Calculated properties

Ca6TiO8 (Fm-3m); HSE06 with spin-orbit coupling where it matters, at 300 K; HSE06 hole DOS mass 4.47 m_0
Be2HgTe4Zn (P-4m2); HSE06 with spin-orbit coupling where it matters, at 300 K; HSE06 hole DOS mass 0.28 m_0; m*_DOS,e (HSE06) 0.32 m_0